First-principles data

According to r²SCAN, W4Ir5Ga (space group P4/mmm) has an incompressibility of 329 GPa.
At the r2SCAN+rVV10 level, RbAg2Br3 (space group Cmcm) shows a mean Bader basin volume V_Bader of Rb of 29.4 Å³, a mean Bader basin volume V_Bader of Ag of 22.4 Å³ and a mean Bader basin volume V_Bader of Br of 36.4 Å³.